Calculations on NiAl$_4$ (space group C2/m) with MS2 yield a volume of the conventional unit cell (Z = 2) of 145.9 Å³.